Simulation summary

Al<sub>3</sub>Ga<sub>2</sub>AsSb<sub>4</sub> (Cm, no. 8), -2% uniaxial strain along [010] by PET-OMat-S (machine-learned potential) → energy relative to the unstrained cell 2.876 meV/atom, uniaxial stress, positive in tension -1.594 GPa
ZnSiSb<sub>2</sub> (I-42d, no. 122), +0.5% biaxial strain in the (100) plane by DFT-r2SCAN → energy relative to the unstrained cell 0.403 meV/atom, mean in-plane stress, positive in tension 0.465 GPa
Mo2Co5Rh (Amm2), +2% biaxial strain in the (010) plane by PET-OMat-S (machine-learned potential) → energy relative to the unstrained cell 12.50 meV/atom, mean in-plane stress, positive in tension 8.089 GPa
InGa3P2Sb2 (P-4m2), -3% biaxial strain in the (001) plane by DFT (LDA) → energy relative to the unstrained cell 15.35 meV/atom, mean in-plane stress, positive in tension -3.404 GPa
K<sub>2</sub>AgSb (potassium silver antimonide) (Cmcm, no. 63), -1.5% uniaxial strain along [100] by DFT-PBEsol → energy relative to the unstrained cell 0.894 meV/atom, uniaxial stress, positive in tension -0.586 GPa
SrCuO2 (Cmcm), -2% biaxial strain in the (010) plane by DFT-HSE06 → energy relative to the unstrained cell 5.726 meV/atom, mean in-plane stress, positive in tension -3.345 GPa
Mg<sub>2</sub>LaZn<sub>2</sub> intermetallic (I4/mmm, no. 139), -2% biaxial strain in the (110) plane by SevenNet-l3i5 (machine-learned potential) → energy relative to the unstrained cell 4.515 meV/atom, mean in-plane stress, positive in tension -1.585 GPa
Ga<sub>2</sub>In<sub>3</sub>P<sub>2</sub>Sb<sub>3</sub> (R3m, no. 160), +0.5% uniaxial strain along [0001] by SevenNet-l3i5 (machine-learned potential) → energy relative to the unstrained cell 0.140 meV/atom, uniaxial stress, positive in tension 0.303 GPa
Au<sub>2</sub>BrI (P-42<sub>1</sub>m, no. 113), -1% uniaxial strain along [110] by r2SCAN+D3(BJ) → energy relative to the unstrained cell 0.183 meV/atom, uniaxial stress, positive in tension -0.202 GPa
delafossite CuScO<sub>2</sub> (R-3m, no. 166), +4.5% biaxial strain in the (0001) plane, other dimensions held by rigid-ion Morse (force field) → energy relative to the unstrained cell 41.89 meV/atom, mean in-plane stress, positive in tension 10.53 GPa
Ge<sub>2</sub>N<sub>2</sub>O (Cmc2<sub>1</sub>, no. 36), +2% uniaxial strain along [010] by DFT-r2SCAN → energy relative to the unstrained cell 2.626 meV/atom, uniaxial stress, positive in tension 3.234 GPa
La<sub>5</sub>CoSn intermetallic (P4/mmm, no. 123), -3.6% biaxial strain in the (001) plane, other dimensions held by MACE-MPA-0 (machine-learned potential) → energy relative to the unstrained cell 26.57 meV/atom, mean in-plane stress, positive in tension -4.559 GPa
cesium silver bismuth chloride double perovskite (Fm-3m, no. 225), -2.4% biaxial strain in the (001) plane, other dimensions held by DFT-PBEsol → energy relative to the unstrained cell 8.603 meV/atom, mean in-plane stress, positive in tension -2.054 GPa
RuSn<sub>2</sub> intermetallic (I4/mcm, no. 140), +0.8% biaxial strain in the (100) plane by PET-OMat-S (machine-learned potential) → energy relative to the unstrained cell 1.754 meV/atom, mean in-plane stress, positive in tension 1.683 GPa
Si<sub>5</sub>C<sub>3</sub> (R3m, no. 160), -1% uniaxial strain along [0001] by Tersoff (force field) → energy relative to the unstrained cell 1.456 meV/atom, uniaxial stress, positive in tension -3.892 GPa
GaInB<sub>4</sub>As<sub>6</sub> (Cm, no. 8), -2% uniaxial strain along [001] by DFT-r2SCAN → energy relative to the unstrained cell 4.465 meV/atom, uniaxial stress, positive in tension -4.177 GPa